TiP2S8 (space group P-4n2) (at 600 kelvin) was studied in r2SCAN+rVV10, where its median free path (heat carriers) equals 13 nm, its median speed (heat carriers) equals 1.8 km/s and its median lifetime (heat carriers) equals 5.3 ps. Within r2SCAN+rVV10, fcc Al(111) on a pyroxene-type BiGaO3(100) substrate, fit 3 is found to have a shortest distance across of 1.78 Å and an interface dipole of 0.824 eV. Cs3Cu2CdCl9 (space group C2/m) was studied in r2SCAN+U+rVV10, where its electrons per atom (filled shells, Cs 5p) equals 6.0, its band centre from the valence band top (filled shells, Cs 5p) equals -6.03 eV, its electrons per atom (filled shells, Cu 3d) equals 9.4, its band centre from the valence band top (filled shells, Cu 3d) equals -3.46 eV, its electrons per atom (filled shells, Cd 4d) equals 10 and its band centre from the valence band top (filled shells, Cd 4d) equals -7.21 eV. V3BeN (space group Cmcm) (spin-orbit: if heavy) was studied in isotropic Eliashberg theory in r2SCAN, where its superconducting temperature by isotropic Eliashberg theory in r2SCAN, with any correction for spin-orbit coupling equals 0.5 K. CrOCl (chromium(III) oxide chloride) (space group Pmmn) was studied in r2SCAN+rVV10, where its barrier to sliding equals 4.15 meV/Å² and its barrier to sliding, at the harder gap if there are two equals 4.15 meV/Å². Within DFT (r2SCAN), Ag5Cl5F2 (space group C2/m) is found to have an elastic constant (C44) of 6.7 GPa, an elastic constant (C55) of 6.9 GPa, an elastic constant (C66) of 14.4 GPa, an elastic constant (C15) of 10.3 GPa, an elastic constant (C25) of 10.1 GPa and an elastic constant (C35) of 6.0 GPa. RbAcSnS3 (space group P2_1/m) was studied in r2SCAN+rVV10, where its formation energy equals -1.56 eV/atom. Cu10GaAl6 (space group P-31m) was studied in DFT (r2SCAN), where its resistivity times mean free path along worst axis equals 13.8 ×10⁻¹⁶ Ω m². Within r2SCAN with spin-orbit coupling, self-consistent, MnCo5Ga2 (space group P4/mmm) is found to have a self-consistent anisotropy constant K in r2SCAN of -0.429 MJ/m³ and a self-consistent anisotropy energy per magnetic atom in r2SCAN of -0.041 meV. ordered CdSe0.25S0.75 (space group R3m) (temperature: 300, mass of: Cd, mass: 65.4) was studied in Boltzmann equation in the hybrid HSE06, with Cd's mass set to 65.4, where its mean lattice thermal conductivity at 300 K by the Boltzmann equation in HSE06, with one element's mass changed equals 9.48 W/(m K), its lattice thermal conductivity in its best direction at 300 K by the Boltzmann equation in HSE06, with one element's mass changed equals 9.99 W/(m K), its lattice thermal conductivity in its worst direction at 300 K by the Boltzmann equation in HSE06, with one element's mass changed equals 8.46 W/(m K), its ratio of the best direction's lattice thermal conductivity to the worst's at 300 K by the Boltzmann equation in HSE06, with one element's mass changed equals 1.18, its mean lattice thermal conductivity with one isotope of each element at 300 K by the Boltzmann equation in HSE06, with one element's mass changed equals 9.69 W/(m K) and its mean width of the phonons, as a share of their frequency, at 300 K by the Boltzmann equation in HSE06, with one element's mass changed equals 1.90 %. Mn3Cr2V(PO4)6 (space group P1) was studied in r2SCAN+U, where its formation energy equals -2.34 eV/atom. RbBeCl3 (space group Cmc2_1) was studied in r2SCAN+rVV10, where its hole mass (along c) equals 1.4 m_e, its hole mass (along a) equals 1.9 m_e and its hole mass (along b) equals 6.1 m_e.